Simulation summary

Si3As4 (#220)
functional: LDA
cell volume V (Z = 4): 567.4 Å³

ZnGeO3 (Pnma)
functional: GGA-PBEsol
cell volume V: 187.0 Å³
number of atoms in the cell: 20

CuIrBa2 (#160)
functional: r²SCAN
cell volume V (hexagonal axes): 424.5 Å³
number of formula units Z: 3

CO2 (P6222)
functional: r²SCAN
cell volume V (Z = 3): 72.25 Å³
volume per atom: 8.028 Å³

MgCa4N (#63)
functional: r2SCAN+rVV10
cell volume V (24 atoms): 673.7 Å³

BeSe2 (#205)
functional: MACE-MPA-0 (machine-learned potential)
cell volume V (Z = 4): 212.8 Å³
volume per atom: 17.73 Å³

Al5GaPAs5 (#8)
functional: GFN1-xTB (tight binding)
cell volume V: 526.2 Å³
number of atoms in the cell: 24
volume per atom: 21.92 Å³

Ga2Cu2Ba (#139)
functional: r²SCAN
cell volume V: 215.9 Å³
number of atoms in the cell: 10
volume per atom: 21.59 Å³

TaNiAl6 (C2)
functional: GGA-PBEsol
cell volume V (48 atoms): 714.7 Å³

Hf3Sc5Mg4N12 (#12)
functional: r²SCAN
cell volume V (48 atoms): 535.7 Å³

alpha-SnSe
functional: LDA
cell volume V (8 atoms): 207.5 Å³

ideal β-cristobalite GeO2 (#227)
functional: PET-OMAD-S+D3(BJ) (machine-learned potential)
cell volume V (24 atoms): 498.4 Å³

Ni2TaMg (#225)
functional: BEEF-vdW
cell volume V: 228.2 Å³
number of atoms in the cell: 16

In2CaC2 (#10)
functional: r²SCAN
cell volume V: 90.91 Å³
number of formula units Z: 1
volume per atom: 18.18 Å³

CoSiF6·6H2O (#2)
functional: r2SCAN+U+rVV10
cell volume V: 225.7 Å³
number of atoms in the cell: 26

POFCl2 (#14)
functional: r2SCAN+D4
cell volume V: 424.6 Å³
number of atoms in the cell: 20